At the HSE06 level, Al12AuPtSr2 (space group I4/mmm) shows a theoretical band gap E_g of 0.00 eV.
According to r²SCAN, Cs4Cu3F10 (space group C2) (at 300 K) has a force from third-order IFCs as % of that from second-order IFCs at classical thermal displacements of 27, a percentage share of four-phonon interactions in the scattering of heat-conducting phonons of 12 and a percent of lattice heat conduction due to interband phonon tunneling of 30.